Simulation summary

Ni$_{4}$Al$_{3}$Si$_{5}$ (P$\bar{4}$3m) by r2SCAN => smallest principal plasma frequency ħω_p 6.48 eV, ω$_{p}$,mid/ω$_{p}$,max (principal values) 1, flat-surface absorptance averaged over the solar spectrum 39 %, T$_{vis}$ (daylight, 10 nm thick film) 50 %, plasmonic quality factor −ε$_{1}$/ε$_{2}$ at 633 nm 0.00, R(633 nm) 19 %
Li$_{4}$NbO$_{4}$ (I4/m) by r2SCAN => smallest principal plasma frequency ħω_p 0.08 eV, ω$_{p}$,mid/ω$_{p}$,max (principal values) 0.01, flat-surface absorptance averaged over the solar spectrum 61 %, T$_{vis}$ (daylight, 200 nm thick film) 78 %, plasmonic quality factor −ε$_{1}$/ε$_{2}$ at 555 nm 0.00, R(555 nm) 40 %